Simulation summary

Ni₄TiZr₂Sb₄ (I-42m, No. 121) by r2SCAN -> highest LO frequency of the IR-active modes 271 1/cm
TlLu₂C (P6₃/mmc, No. 194) by r2SCAN -> R(450 nm) 41 %, R(550 nm) 50 %, R(633 nm) 55 %, R(650 nm) 55 %
HgMgO₂ (R-3m, No. 166) by MACE-MPA-0 (machine-learned potential) -> ΔEf -1.64 eV/atom
film of cubic NiAl(110) on tetragonal Bi₂O₂Se(103) by r2SCAN+rVV10 (remark: this method failed a lab check: work of separation) -> ideal work of separation (W_sep) 1.17 J/m2
NiPtRu₂ (P4mm, No. 99) by PBEsol -> lowest optical phonon frequency at Γ (imaginary shown as negative) 112.2 1/cm, phonon-limited basal-plane resistivity at 300 K 11.15 μΩ-cm, c-axis ρe-ph at 300 K 16.54 μΩ-cm, λep 0.498, electron mean free path λ (300 K) 4.785 nm
Ti4Ir (I4/m) by MACE-MPA-0 (machine-learned potential) -> ΔEf -0.46 eV/atom
tetragonal CdCu₂GeSe₄ by r2SCAN -> ratio of bulk to shear moduli (K/G) 2.57, longitudinal elastic wave velocity (vl) 4.15 km/s, shear-wave speed cs 2.10 km/s, average sound velocity 2.36 km/s, θ_Debye 246 K, minimum lattice contribution to the thermal conductivity 0.57 W/(m·K)
YInGaAlN4 (Pm) by PBEsol -> lowest optical phonon frequency at Γ (imaginary shown as negative) 101.4 1/cm, one-third of the trace of the high-frequency dielectric tensor 6.759, n_avg (long-wavelength limit, mean over directions) 2.600
ScRh2Ga4 (R-3m) by HSE12s -> volume per atom 15.8 Å^3/atom
HgAsP (R3m) by r2SCAN+rVV10 -> volume per atom 24.7 Å^3/atom
Mg3ZnSe2S2 (Pm), 2 + 2 superlattice by vdW-DF2 -> ΔEf -1.41 eV/atom
ZnAg₂GeTe₄ (I-4, No. 82) by PBEsol -> lowest optical phonon frequency at Γ (imaginary shown as negative) 28.56 1/cm, orientation-averaged phonon thermal conductivity at 300 K 2.071 W/(m·K), phonon thermal conductivity perpendicular to the c-axis at 300 K 2.103 W/(m·K), isotopically pure lattice thermal conductivity κ_pure at 300 K, averaged over x, y and z 2.084 W/(m·K)
Rh3In2Sb (Cmcm), 121Sb Mössbauer spectrum by r2SCAN -> Sb isomer shift δ (vs. InSb) 1.65 mm/s, Mössbauer quadrupole coupling of antimony 3.49 mm/s, EFG Vzz (Sb) -7.97 ×10²¹ V/m², EFG asymmetry parameter η at the Sb site 0.28
rhombohedral In₂O₃, S substituting for O (S_O) by r2SCAN with HSE06 band edges (remark: further charges may be stable) -> zero-phonon line for hole capture in charge state +1 1.57 eV, Franck–Condon shift for hole capture at charge +1 1.47 eV, average phonon energy for hole capture in charge state +1 4 meV, HR factor S, lower limit (h⁺ capture, charge state +1) 412.7, crossing-point barrier for nonradiative multiphonon hole capture by the center in charge state +1 0.00 eV
K2PtC2 (P-3m1), at 600 K by r2SCAN -> intragranular κ_lat along the a axis (grain size 100 nm) 0.84 W/(m·K), b-axis lattice thermal conductivity of a single 100 nm grain 0.84 W/(m·K), grain-interior phonon thermal conductivity parallel to c at 100 nm grain size 8.0 W/(m·K)
SmScO3 (Pnma) by LAK -> ΔEf -3.81 eV/atom
SnAl₄SiTe₂ (I-4, No. 82) by LDA -> theoretical bandgap energy 0.89 eV
Mg2Ir2Ga (P4/mbm) by r2SCAN -> magnitude of e²qQ/h at the Ga site 77.2 MHz, maximum gallium nuclear quadrupole resonance (NQR) frequency 38.6 MHz
Au₃LaSr₂ (Cmmm, No. 65) by r2SCAN -> La–Au nearest-neighbor distance 3.15 angstrom, Sr–Au nearest-neighbor distance 3.26 angstrom
MgBi₂Ba₃O₉ (P-3m1, No. 164), electrons by HSE06 + SOC -> thermopower S with 1e+18 carriers/cm³ at 900 K -330 μV/K, thermopower S with 1e+19 carriers/cm³ at 900 K -224 μV/K, thermopower S with 1e+20 carriers/cm³ at 900 K -82 μV/K
Zr₅Si₃ (I4/mcm, No. 140) by r2SCAN -> C_abs/V of a small sphere in water (400–700 nm) 15 μm²/μm³, C_abs/V of a small sphere in water (700–1350 nm) 6.6 μm²/μm³
SnGa₂Te₄ (Cccm, No. 66) by r2SCAN+rVV10 shifted to the HSE06 gap -> static index of refraction (electronic only) 3.70, ε∞ 13.7, RI at 589 nm 4.66, birefringence Δn at long wavelengths 0.067, Δn at 589 nm 1.010, photon energy at which the direct absorption coefficient reaches 1 μm⁻¹ 1.27 eV
Cu₄S₃O (I-42m, No. 121), under an applied pressure of 5 GPa by r2SCAN -> volume change -5.066 %
Bi₃Se₄ (Cmmm, No. 65) by r2SCAN+rVV10 -> D(EF) 0.39 per eV per atom